According to r2SCAN+rVV10, Ba3PbTe4 (Pmmm) has an E_above_hull of 29 meV/atom, an E_coh per atom of 4.15 eV atom⁻¹, a D_calc of 5.72 g cm⁻³ and a formation enthalpy with spin-orbit coupling of -1.648 eV atom⁻¹. At the r2SCAN+rVV10 level, GeSSe3Zr (Cmc2_1, #36) shows an E_above_hull of 52 meV/atom, an E_coh per atom of 4.48 eV atom⁻¹ and a D_calc of 4.99 g cm⁻³.